First-principles data

When Ba2Si5N8 (space group Pmn21) is calculated with r2SCAN, the phonon entropy Sph(50 K) is 14 J/(mol K), the phonon entropy Sph(100 K) is 50 J/(mol K), the phonon entropy Sph(200 K) is 132 J/(mol K), the phonon entropy Sph(298 K) is 212 J/(mol K), the phonon entropy Sph(600 K) is 406 J/(mol K) and the phonon entropy Sph(1000 K) is 580 J/(mol K).

When NaSm3GeS7 (space group P63) is calculated with r2SCAN, the phonon entropy Sph(50 K) is 34 J/(mol K), the phonon entropy Sph(100 K) is 113 J/(mol K), the phonon entropy Sph(200 K) is 257 J/(mol K), the phonon entropy Sph(298 K) is 361 J/(mol K), the phonon entropy Sph(600 K) is 560 J/(mol K) and the phonon entropy Sph(1000 K) is 710 J/(mol K).

We ran r2SCAN on Sr2CaB2O6 (space group C2/m) and found that its phonon entropy Sph(50 K) is 14 J/(mol K), its phonon entropy Sph(100 K) is 57 J/(mol K), its phonon entropy Sph(200 K) is 143 J/(mol K), its phonon entropy Sph(298 K) is 212 J/(mol K), its phonon entropy Sph(600 K) is 363 J/(mol K) and its phonon entropy Sph(1000 K) is 492 J/(mol K).

When Li2NaAsO4 (space group Pmn21) is calculated with r2SCAN, the phonon entropy Sph(50 K) is 8.0 J/(mol K), the phonon entropy Sph(100 K) is 32.0 J/(mol K), the phonon entropy Sph(200 K) is 89.6 J/(mol K), the phonon entropy Sph(298 K) is 140.8 J/(mol K), the phonon entropy Sph(600 K) is 256.8 J/(mol K) and the phonon entropy Sph(1000 K) is 352.8 J/(mol K).

When Mn3GeC (space group I4/mcm) is calculated with r2SCAN, the phonon entropy Sph(50 K) is 5.5 J/(mol K), the phonon entropy Sph(100 K) is 28.0 J/(mol K), the phonon entropy Sph(200 K) is 78.0 J/(mol K), the phonon entropy Sph(298 K) is 116.5 J/(mol K), the phonon entropy Sph(600 K) is 195.5 J/(mol K) and the phonon entropy Sph(1000 K) is 257.5 J/(mol K).

We ran r2SCAN on lead metaarsenite (PbAs2O4) (space group P21/c) and found that its phonon entropy Sph(50 K) is 28.7 J/(mol K), its phonon entropy Sph(100 K) is 68.6 J/(mol K), its phonon entropy Sph(200 K) is 134.4 J/(mol K), its phonon entropy Sph(298 K) is 185.5 J/(mol K), its phonon entropy Sph(600 K) is 291.9 J/(mol K) and its phonon entropy Sph(1000 K) is 377.3 J/(mol K).

We ran r2SCAN on pyrochlore terbium titanate (Tb2Ti2O7) and found that its phonon entropy Sph(50 K) is 30 J/(mol K), its phonon entropy Sph(100 K) is 74 J/(mol K), its phonon entropy Sph(200 K) is 165 J/(mol K), its phonon entropy Sph(298 K) is 242 J/(mol K), its phonon entropy Sph(600 K) is 409 J/(mol K) and its phonon entropy Sph(1000 K) is 543 J/(mol K).

When CoMoO3(SeO3)·H2O (space group P-1) is calculated with r²SCAN+U, the phonon entropy Sph(50 K) is 16 J/(mol K), the phonon entropy Sph(100 K) is 56 J/(mol K), the phonon entropy Sph(200 K) is 140 J/(mol K), the phonon entropy Sph(298 K) is 212 J/(mol K), the phonon entropy Sph(600 K) is 372 J/(mol K) and the phonon entropy Sph(1000 K) is 506 J/(mol K).

We ran r²SCAN+U on NiTlNaF6 (space group P-31c) and found that its phonon entropy Sph(50 K) is 27.0 J/(mol K), its phonon entropy Sph(100 K) is 74.7 J/(mol K), its phonon entropy Sph(200 K) is 169.2 J/(mol K), its phonon entropy Sph(298 K) is 243.0 J/(mol K), its phonon entropy Sph(600 K) is 387.9 J/(mol K) and its phonon entropy Sph(1000 K) is 500.4 J/(mol K).

We ran r²SCAN+U on spinel Cr4FeLiO8 and found that its phonon entropy Sph(50 K) is 6 J/(mol K), its phonon entropy Sph(100 K) is 28 J/(mol K), its phonon entropy Sph(200 K) is 109 J/(mol K), its phonon entropy Sph(298 K) is 195 J/(mol K), its phonon entropy Sph(600 K) is 398 J/(mol K) and its phonon entropy Sph(1000 K) is 566 J/(mol K).

When ZrMgN2 (space group R-3m) is calculated with r2SCAN, the phonon entropy Sph(50 K) is 2.0 J/(mol K), the phonon entropy Sph(100 K) is 12.0 J/(mol K), the phonon entropy Sph(200 K) is 40.4 J/(mol K), the phonon entropy Sph(298 K) is 67.6 J/(mol K), the phonon entropy Sph(600 K) is 127.6 J/(mol K) and the phonon entropy Sph(1000 K) is 176.0 J/(mol K).

When Gd2SiO4Te (space group Pbcm) is calculated with r2SCAN, the phonon entropy Sph(50 K) is 20.0 J/(mol K), the phonon entropy Sph(100 K) is 61.6 J/(mol K), the phonon entropy Sph(200 K) is 134.4 J/(mol K), the phonon entropy Sph(298 K) is 191.2 J/(mol K), the phonon entropy Sph(600 K) is 310.4 J/(mol K) and the phonon entropy Sph(1000 K) is 406.4 J/(mol K).

We ran r2SCAN on CoMnCr4S8 (space group F-43m) and found that its phonon entropy Sph(50 K) is 17 J/(mol K), its phonon entropy Sph(100 K) is 77 J/(mol K), its phonon entropy Sph(200 K) is 221 J/(mol K), its phonon entropy Sph(298 K) is 336 J/(mol K), its phonon entropy Sph(600 K) is 564 J/(mol K) and its phonon entropy Sph(1000 K) is 739 J/(mol K).

We ran r2SCAN on IrSrO4 (space group Pbcm) and found that its phonon entropy Sph(50 K) is 9.0 J/(mol K), its phonon entropy Sph(100 K) is 33.6 J/(mol K), its phonon entropy Sph(200 K) is 84.0 J/(mol K), its phonon entropy Sph(298 K) is 126.6 J/(mol K), its phonon entropy Sph(600 K) is 217.2 J/(mol K) and its phonon entropy Sph(1000 K) is 290.4 J/(mol K).

When Bi5Fe2O12 (space group C2/m) is calculated with r²SCAN+U, the phonon entropy Sph(50 K) is 51 J/(mol K), the phonon entropy Sph(100 K) is 146 J/(mol K), the phonon entropy Sph(200 K) is 332 J/(mol K), the phonon entropy Sph(298 K) is 483 J/(mol K), the phonon entropy Sph(600 K) is 785 J/(mol K) and the phonon entropy Sph(1000 K) is 1020 J/(mol K).

We ran r²SCAN+U on Rb2Ni(H2P2O7)2·2H2O (space group P-1) and found that its phonon entropy Sph(50 K) is 62 J/(mol K), its phonon entropy Sph(100 K) is 164 J/(mol K), its phonon entropy Sph(200 K) is 347 J/(mol K), its phonon entropy Sph(298 K) is 496 J/(mol K), its phonon entropy Sph(600 K) is 852 J/(mol K) and its phonon entropy Sph(1000 K) is 1175 J/(mol K).

When Mg5TeSe4 (space group I-4m2) is calculated with r²SCAN+rVV10, the phonon entropy Sph(50 K) is 45 J/(mol K), the phonon entropy Sph(100 K) is 120 J/(mol K), the phonon entropy Sph(200 K) is 244 J/(mol K), the phonon entropy Sph(298 K) is 333 J/(mol K), the phonon entropy Sph(600 K) is 500 J/(mol K) and the phonon entropy Sph(1000 K) is 625 J/(mol K).

We ran r²SCAN+U on erbium cobaltate perovskite (ErCoO3) and found that its phonon entropy Sph(50 K) is 5.0 J/(mol K), its phonon entropy Sph(100 K) is 19.5 J/(mol K), its phonon entropy Sph(200 K) is 54.5 J/(mol K), its phonon entropy Sph(298 K) is 87.0 J/(mol K), its phonon entropy Sph(600 K) is 160.5 J/(mol K) and its phonon entropy Sph(1000 K) is 221.0 J/(mol K).

When MoY2O6 (space group I41/acd) is calculated with r2SCAN, the phonon entropy Sph(50 K) is 13.5 J/(mol K), the phonon entropy Sph(100 K) is 47.7 J/(mol K), the phonon entropy Sph(200 K) is 121.5 J/(mol K), the phonon entropy Sph(298 K) is 182.7 J/(mol K), the phonon entropy Sph(600 K) is 316.8 J/(mol K) and the phonon entropy Sph(1000 K) is 425.7 J/(mol K).

We ran r2SCAN on AlTlSiO4 (space group Pnma) and found that its phonon entropy Sph(50 K) is 30.8 J/(mol K), its phonon entropy Sph(100 K) is 63.7 J/(mol K), its phonon entropy Sph(200 K) is 116.9 J/(mol K), its phonon entropy Sph(298 K) is 160.3 J/(mol K), its phonon entropy Sph(600 K) is 256.9 J/(mol K) and its phonon entropy Sph(1000 K) is 338.8 J/(mol K).

When Ca2Ge7O16 (space group P-4b2) is calculated with r2SCAN, the phonon entropy Sph(50 K) is 22 J/(mol K), the phonon entropy Sph(100 K) is 92 J/(mol K), the phonon entropy Sph(200 K) is 265 J/(mol K), the phonon entropy Sph(298 K) is 420 J/(mol K), the phonon entropy Sph(600 K) is 775 J/(mol K) and the phonon entropy Sph(1000 K) is 1075 J/(mol K).

When YAg3Sc2Se6 (space group C2/m) is calculated with r2SCAN, the phonon entropy Sph(50 K) is 109 J/(mol K), the phonon entropy Sph(100 K) is 241 J/(mol K), the phonon entropy Sph(200 K) is 420 J/(mol K), the phonon entropy Sph(298 K) is 534 J/(mol K), the phonon entropy Sph(600 K) is 739 J/(mol K) and the phonon entropy Sph(1000 K) is 892 J/(mol K).

We ran r2SCAN on Y2AgAuO4 (space group P-6m2) and found that its phonon entropy Sph(50 K) is 34.4 J/(mol K), its phonon entropy Sph(100 K) is 80.8 J/(mol K), its phonon entropy Sph(200 K) is 159.2 J/(mol K), its phonon entropy Sph(298 K) is 220.0 J/(mol K), its phonon entropy Sph(600 K) is 345.6 J/(mol K) and its phonon entropy Sph(1000 K) is 444.8 J/(mol K).

We ran r2SCAN on InNiSm (space group P-62m) and found that its phonon entropy Sph(50 K) is 18.0 J/(mol K), its phonon entropy Sph(100 K) is 51.6 J/(mol K), its phonon entropy Sph(200 K) is 97.5 J/(mol K), its phonon entropy Sph(298 K) is 126.3 J/(mol K), its phonon entropy Sph(600 K) is 177.9 J/(mol K) and its phonon entropy Sph(1000 K) is 216.0 J/(mol K).